First-principles data

Q: What does LDA give for CoPtNi2 (P4/mmm)?
A: The cell volume V (Z = 1) is 45.51 Å³.

Q: What does HSE06 give for RhScTi (P$\bar{6}$2m)?
A: The cell volume V is 161.8 Å³, the number of formula units Z is 3 and the volume per atom is 17.97 Å³.

Q: What does r²SCAN give for SiTa$_2$ (P4/nmm)?
A: The cell volume V (Z = 2) is 98.64 Å³ and the volume per atom is 16.44 Å³.

Task: estimate the r²SCAN result for Na2Ga2Ge (Cmcm).
Answer: cell volume V 468.4 Å³ and number of atoms in the cell 20

Task: estimate the PET-OMat-S (machine-learned potential) result for ZnGeCS (P3m1).
Answer: cell volume V (4 atoms) 62.28 Å³

Task: estimate the r²SCAN result for GdPt$_2$Si (Pnma).
Answer: cell volume V 283.8 Å³ and number of formula units Z 4

Q: What does r2SCAN+rVV10 give for Hf$_3$S$_4$Te$_2$ (P$\bar{3}$m1)?
A: The cell volume V (Z = 1) is 225.3 Å³.

Task: estimate the PET-MAD-S 1.6+D3(BJ) (machine-learned potential) result for PbS$_3$Se$_3$Zn$_5$ (Cm).
Answer: cell volume V 549.3 Å³ and number of atoms in the cell 24

Q: What does mBEEF give for GaRh$_2$Zr (I4/mmm)?
A: The cell volume V is 122.4 Å³ and the number of atoms in the cell is 8.

Q: What does r²SCAN give for Fr$_2$HgO$_2$ (P4$_2$/mnm)?
A: The cell volume V (10 atoms) is 363.3 Å³.

Task: estimate the rVV10 result for GeTe$_4$Ti (Cmc2$_1$).
Answer: cell volume V 704.4 Å³ and number of atoms in the cell 24

Q: What does PET-OMat-S (machine-learned potential) give for CSi7 (C2/m)?
A: The cell volume V (16 atoms) is 302.4 Å³.

Task: estimate the r2SCAN+rVV10 result for BiI$_4$KO$_{12}$ (Cc).
Answer: cell volume V (Z = 8) 2282 Å³ and volume per atom 15.85 Å³

Task: estimate the PBEsol result for Cd$_2$SSe (R3m).
Answer: cell volume V (hexagonal axes, 12 atoms) 317.7 Å³

Q: What does PBE+D3(BJ) give for SrPbPI (Pmm2)?
A: The cell volume V (4 atoms) is 173.1 Å³ and the volume per atom is 43.27 Å³.

Q: What does PBEsol give for As$_4$HgIn$_4$Se (R3m)?
A: The cell volume V (hexagonal axes) is 849.9 Å³ and the number of atoms in the cell is 30.

Task: estimate the r2SCAN+rVV10 result for AlMoS$_5$Zr (R3m).
Answer: cell volume V (hexagonal axes, 192 atoms) 3754 Å³

Q: What does PET-OMat-S (machine-learned potential) give for CrP2 (P63/mmc)?
A: The cell volume V is 86.77 Å³, the number of atoms in the cell is 6 and the volume per atom is 14.46 Å³.

Task: estimate the HSE06 result for As$_4$GeSnZn$_2$ (I$\bar{4}$).
Answer: cell volume V (16 atoms) 385.9 Å³

Q: What does r²SCAN give for Al$_2$LaMn$_2$ (I4/mmm)?
A: The cell volume V is 207.9 Å³ and the number of atoms in the cell is 10.

Q: What does PBEsol give for NiPd$_2$Sc$_6$Zn$_3$ (Cmmm)?
A: The cell volume V (24 atoms) is 416.2 Å³ and the volume per atom is 17.34 Å³.

Task: estimate the r2SCAN+U result for BaF$_6$SrTi (P2$_1$/m).
Answer: cell volume V (18 atoms) 283.7 Å³ and volume per atom 15.76 Å³

Task: estimate the HISS result for MoN$_5$Nb$_4$ (P$\bar{6}$m2).
Answer: cell volume V (10 atoms) 104.1 Å³ and volume per atom 10.41 Å³

Task: estimate the r2SCAN+rVV10 result for As$_4$Ca$_3$Ge$_2$ (P2$_1$/c).
Answer: cell volume V (36 atoms) 873.7 Å³ and volume per atom 24.27 Å³